Computed values

Crystal & Symmetry & Case & Theory & Remark & net spin moment [Bohr magnetons per atom] \\
\hline
Pt7 Ru1 & Fm-3m, no. 225 & - & r²SCAN & - & 0.00 \\
Au1 Nb1 Rh1 Ti1 & P4mm, no. 99 & - & r²SCAN & - & 0.16 \\
LiZr2N3 & Cmcm & - & HSE & - & 0.00 \\
B6 Hf1 Mg1 O18 Sr6 & R-3, no. 148 & - & HSE & - & 0.00 \\
Ag1 Fr1 Pu1 S3 & Cmcm, no. 63 & - & r2SCAN+rVV10 & - & 0.67 \\
O5 Ru2 & C2/c, no. 15 & - & r²SCAN & - & 0.00 \\
Co5 Ni1 & P-62m, no. 189 & - & r²SCAN & - & 1.58 \\
O2 Pr2 Se1 & P-3m1, no. 164 & keeping the Pr2O2S lattice & r²SCAN & doubtful: the cell isn't fully relaxed & 0.80 \\
Pt2 Ru1 & Cmcm, no. 63 & - & r²SCAN & - & 0.00 \\
RbPu2Br6 & P-31m & - & r2SCAN+rVV10 & - & 0.00 \\
Sc2BeSi & P21/m & - & r²SCAN & - & 0.14 \\
Ga3 Sc3 Zn1 & C2/m, no. 12 & - & r²SCAN & - & 0.09 \\
Br1 Ca9 Cl1 Cs2 S9 & P4/mmm, no. 123 & - & r²SCAN & - & 0.00 \\
Fe1 Ge1 Sc1 & I4/mmm, no. 139 & spins antiparallel between neighbouring (100) planes & AM05 & - & 0.00 \\
Al1 Si1 Ti1 & Cmcm, no. 63 & - & r²SCAN & - & 0.00 \\
Sr2Co2In & Immm & spins ferromagnetic & r²SCAN & - & 0.66 \\
InGa3Sb4 & I-43m & - & r2SCAN+rVV10 & - & 0.00 \\
N3 V2 Zr1 & P4/mmm, no. 123 & - & DFT-LDA & - & 0.03 \\
Be2 Cs1 F8 Zn1 & R-3, no. 148 & - & r²SCAN & - & 0.08 \\
B2 Mn2 Y1 & I4/mmm, no. 139 & - & DFT-LDA & - & 0.26 \\
Bi2 Li1 O6 Pd1 & R3, no. 146 & - & r²SCAN & - & 0.00 \\
Li4 O5 Os1 & I4/m, no. 87 & - & r²SCAN & - & 0.00 \\
Na4FeS4 & P-421c & - & r2SCAN+rVV10 & the magnetic order is undecided & 0.44 \\
Ti9Si5Te2 & P21/c & - & r²SCAN & - & 0.00 \\